formula & symmetry & functional & remark & net magnetic moment per formula unit [μB] \\
\hline
monoclinic MoGaO$_3$ (molybdenum gallium oxide) & C2/c, #15 & DFT-HSE06 & not the ground state; doubtful: the run may have ended in a false, metastable or unconverged electronic or spin state & 2.00 \\
Sb2S3 & P21/m & r²SCAN+rVV10 & - & 0.00 \\
tetragonal LaPd$_2$As$_2$ (lanthanum palladium arsenide) & P4/mmm, #123 & DFT-r2SCAN & - & 0.00 \\
tetragonal LiLuN$_4$O$_{12}$ & I-4, #82 & DFT-HSE06 & - & 0.00 \\